Computed values

* VMnAsO$_6$ in P$\bar{3}$1c: r²SCAN+U shifted to the HSE06 gap n(0) 2.52, electronic part of the relative permittivity (ε$_{el}$) 6.35, refractive index at 589 nm 3.09, birefringence Δn at long wavelengths 0.154, Δn(589 nm) 0.028, direct absorption edge (α = 1 μm⁻¹) 1.61 eV
* Ba4MnGa2S6F4 in Cmce, (201) surface, ending in S over Ba, from the bulk band edges: r2SCAN meta-GGA surface ionization potential 4.48 eV
* C$_4$H$_2$KN$_5$O$_6$ in P2$_1$/c: r²SCAN+rVV10 average atomic basin volume of potassium from Bader analysis 19.8 Å³, average atomic basin volume of carbon from Bader analysis 8.5 Å³, average atomic basin volume of oxygen from Bader analysis 14.8 Å³, average atomic basin volume of nitrogen from Bader analysis 9.9 Å³, average atomic basin volume of hydrogen from Bader analysis 3.9 Å³
* rhombohedral CaSnN2 in R-3m: HSE06 hybrid DFT electronic part of the relative permittivity (ε$_{el}$) 6.35, n 2.52, birefringence 0.206, normal-incidence reflectivity from ε$_∞$ 0.186, electronic polarisability 7.99 Å³ per formula unit
* Zr$_5$O$_2$ in C2/c: r2SCAN meta-GGA electron–phonon coupling constant times mean square phonon energy (r2SCAN, including any spin–orbit correction) 177 meV², ω$_{log}$ (r2SCAN, with any SOC correction) 19.8 meV
* La8PtIn2 in C2/m: r2SCAN meta-GGA resistivity–mean free path product along the worst axis 38.8 ×10⁻¹⁶ Ω m²
* ScY$_5$ in P$\bar{6}$2m: r2SCAN meta-GGA N_4d(E$_F$) of Y in states/(eV·Y atom) 0.67, N_3d(E$_F$) of Sc in states/(eV·Sc atom) 0.76
* Sr$_5$Ge$_2$Sb$_2$ in Cmce: r²SCAN+rVV10 formation energy relative to the convex hull 66 meV/atom, cohesive energy 3.57 eV/atom, ρ$_{calc}$ 4.51 g/cm3, formation energy with SOC -0.963 eV/atom
* Li2TlAlSe4 in I-4: r²SCAN+rVV10 shifted to the HSE06 gap refractive index for 589 nm light polarised normal to the c axis 2.74, refractive index for 589 nm light polarised parallel to the c-axis 2.76
* Al$_2$FeF$_9$ in P$\bar{3}$m1: r²SCAN+U in-plane (ab) hole effective mass 3.3 m₀, hole mass parallel to the c-axis 4.4 m₀
* CdHgSeS in R3m: r²SCAN+rVV10 shear modulus 13.9 GPa, elastic modulus (E) 38.6 GPa, Poisson ratio (ν) 0.39, ρ$_{calc}$ 6.53 g/cm3, bulk modulus −V(∂P/∂V) 57.7 GPa, A^U 1.6
* Wadsley–Roth Nb$_9$O$_{25}$P in I$\bar{4}$, C-for-O substitution ($\mathrm{C_{O}}$), site 8g at 0.05 0.12 -0.0: HSE06 hybrid DFT (remark: By its imaginary polar vibration the perfect crystal would distort at 0 K, and these numbers are for the undistorted form) trap level E$_t$ − E$_v$ (4+/1+) 3.10 eV, trap depth E$_c$ − E$_t$ (4+/1+) 0.59 eV
* RuSc$_2$PbO$_6$ in R3: PBEsol+SOC net magnetization 0.20 Bohr magnetons per atom
* PtRuNi$_3$ in P$\bar{1}$: r2SCAN meta-GGA enthalpy of formation 0.03 eV/atom
* SnK$_3$Ge$_2$Br$_9$ in P$\bar{3}$m1: r²SCAN+rVV10 electron density-of-states effective mass 0.62 m₀, CB effective density of states at 300 K 1.2e+19 cm⁻³, splitting between the lowest and second-lowest conduction bands 0.00 eV, effective mass of holes 0.052 m₀, DOS effective mass m*$_{DOS}$ (holes) 0.046 m₀, valence band effective density of states N$_v$ at 300 K 2.5e+17 cm⁻³
* CuCaN in P4$_2$/mmc, Cu antisite on the Ca site ($\mathrm{Cu_{Ca}}$): r²SCAN with HSE06 band edges trap level E$_t$ − E$_v$ (0/1−) 0.08 eV, trap depth E$_c$ − E$_t$ (0/1−) 1.31 eV
* ULi$_2$N$_2$(11$\bar{2}$0) slab in P$\bar{3}$m1, 3.4 Å film: HSE06 hybrid DFT (remark: doubtful) surface electron affinity χ 2.10 eV
* Y4Pd3Ge in Pmm2, (001) surface, ending in Y over Pd and Ge: r2SCAN meta-GGA work function Φ 3.18 eV
* NpRhYO$_6$ in P$\bar{3}$1c: r²SCAN+U per-atom electron population of the occupied Np(5f) states 3.6, occupied Np 5f band centre relative to the VBM -2.15 eV, per-atom electron population of the occupied O(2p) states 4.7, occupied O 2p band centre relative to the VBM -3.42 eV
* alpha-MnNaO$_2$, at 300 K: r²SCAN+U κ$_L$ 15 W/m·K, phonon thermal conductivity of the isotopically pure crystal 15 W/m·K, lattice thermal conductivity including grain-boundary scattering (100 nm grains) 11 W/m·K, lattice thermal diffusivity 4.8 mm²/s, constant-volume heat capacity 3.04 MJ/(m³ K), heat-capacity-weighted phonon–phonon linewidth in per cent of frequency 2.4
* InV$_6$Si in Pm$\bar{3}$: r2SCAN meta-GGA d$_{NN}$(V–V) 2.26 Å, minimum V–Si interatomic distance 2.67 Å, minimum V–In interatomic distance 2.73 Å
* Ag5AuSe4 in C2/m: r2SCAN meta-GGA per-atom electron population of the occupied Ag(4d) states 9.8, Ag 4d-band center vs. E$_F$ (occupied states) -4.27 eV, per-atom electron population of the occupied Au(5d) states 9.4, Au 5d-band center vs. E$_F$ (occupied states) -4.90 eV, per-atom electron population of the occupied Se(4p) states 4.7, Se 4p-band center vs. E$_F$ (occupied states) -3.37 eV
* GaMgPr in P$\bar{6}$2m: r2SCAN meta-GGA resistivity–mean free path product along the worst axis 235 ×10⁻¹⁶ Ω m²
* Ga$_5$ZnSc in P4/mmm: r2SCAN meta-GGA Zn quadrupolar coupling constant C$_Q$ (absolute value) 2.19 MHz, highest ν$_{NQR}$(Zn) 0.657 MHz